Calculated properties

Compound & Symmetry & Theory & Result \\
\hline
Si$_7$C & P$\bar{4}$3m, cubic & PET-MAD-S 1.6 (machine-learned potential) & unit-cell volume (8 atoms) 137.9 Å³ \\
BaSe$_3$ & P$\bar{4}$2$_1$m, tetragonal & r2SCAN & unit-cell volume (Z = 2) 231.8 Å³; volume per atom 28.97 Å³ \\
Y$_2$H$_2$SeS$_3$ & Pm, monoclinic & rVV10 & unit-cell volume 177.6 Å³; number of formula units Z 1; volume per atom 22.21 Å³ \\
Ga$_2$NAs & Pmn2$_1$, orthorhombic & PET-OMat-S (machine-learned potential) & unit-cell volume 135.1 Å³; number of atoms in the cell 8 \\